DFT results

Mn4BeB3 [Pm] by r2SCAN meta-GGA → unit cell volume (Z = 1) 69.68 Å³
PtO(SO4) [P-1] by r2SCAN+rVV10 → cell volume V 154.1 Å³, number of atoms in the cell 14